Crystal & Symmetry & Case & Functional & Result \\
\hline
C$_{16}$H$_{10}$F$_2$O$_3$ & No. 2 & - & r2SCAN+rVV10 & number of 2p electrons per fluorine atom in filled states 5.2; occupied F 2p band center relative to the valence band maximum -6.18 eV \\
Mn3Fe2Co3 & Pmm2 & - & HISS & theoretical electronic band gap 0.00 eV \\
PtSeO$_3$ & No. 11 & - & r2SCAN+rVV10 & shear modulus 18.1 GPa; modulus of elasticity 46.3 GPa; Poisson's ratio ν 0.28; mass per unit volume 7.35 g cm⁻³; bulk modulus −V(∂P/∂V) 23.4 GPa; A$_U$ 13 \\
AlZn$_8$Ag$_2$ & No. 12 & - & r2SCAN & intraband plasma frequency 7.79 eV; square root of the mean-square Fermi velocity 11.0 ×10⁵ m/s; resistivity–mean free path product (ρλ) 9.61 ×10⁻¹⁶ Ω m²; minimum plasma frequency 6.47 eV; ħω_p (max) 8.56 eV; product of bulk resistivity and mean free path (ρ$_{0λ}$) along the optimal axis 8.26 ×10⁻¹⁶ Ω m² \\
C$_{12}$H$_{16}$CdN$_2$S$_8$ & No. 12 & (010) plane strained biaxially by -1.6% & DSH & theoretical direct band gap 3.582 eV \\
Cs$_2$SbF$_5$ & No. 63 & - & HSE06 & theoretical electronic band gap 6.17 eV \\
InRu$_3$V$_2$ & No. 123 & - & r2SCAN & wavelength of the reflectance dip 720 nm; R$_{min}$ at the reflectivity dip 59 % \\
Co$_2$Ge$_3$O$_8$ & No. 12 & (100) surface, 4.8 Å slab & r2SCAN+rVV10 & surface ionization energy 4.90 eV \\
Ni$_3$Rb$_2$S$_4$ & No. 69 & - & r2SCAN & average QTAIM atomic volume of Rb 27.2 Å^3; average QTAIM atomic volume of Ni 13.7 Å^3; average QTAIM atomic volume of S 26.4 Å^3 \\
GaAl2P2Sb & I-4m2 & - & PET-OMat-S (machine-learned potential) & frequency of the lowest Γ-point optical mode (negative values denote imaginary frequencies) 73.93 1/cm; average lattice thermal conductivity at 300 K 22.51 W m⁻¹ K⁻¹; phonon thermal conductivity perpendicular to the c-axis at 300 K 26.61 W m⁻¹ K⁻¹; orientation-averaged phonon thermal conductivity at 300 K for isotopically pure material 23.08 W m⁻¹ K⁻¹ \\
AuSbTe & No. 15 & (010) surface, top layer AuSb, then Te, from the bulk band edges & r2SCAN+rVV10 & E$_{vac}$ − E$_{CBM}$ 4.57 eV \\
Co$_6$Sc$_{12}$Sb & No. 204 & - & r2SCAN & average partial charge on cobalt by Bader partitioning -1.93 e; average partial charge on antimony by Bader partitioning -2.18 e \\